Compound  Space group  Functional  Result
tetragonal WCrO6  No. 99  PET-OMAD-S (machine-learned potential)  cell volume V 105.3 Å³; number of atoms in the cell 8
rhombohedral B5PAs3Sb  No. 160  MACE-MPA-0 (machine-learned potential)  cell volume V (hexagonal axes, Z = 3) 429.9 Å³; volume per atom 14.33 Å³
tetragonal RbAgO  No. 139  r²SCAN  cell volume V 585.7 Å³; number of atoms in the cell 24
rhombohedral BiGaO3  No. 148  r²SCAN  cell volume V (hexagonal axes, 30 atoms) 464.6 Å³
tetragonal TiV3Ni12  No. 123  r²SCAN  cell volume V 176.0 Å³; number of atoms in the cell 16
KZrSnF7  Pnma  PBE0  cell volume V 694.8 Å³; number of formula units Z 4
monoclinic Nd3Ti3O8Se2  No. 11  r²SCAN+U  cell volume V 492.5 Å³; number of formula units Z 2; volume per atom 15.39 Å³
tetragonal Sr4ZnAu  No. 123  rev-vdW-DF2  cell volume V (Z = 1) 224.7 Å³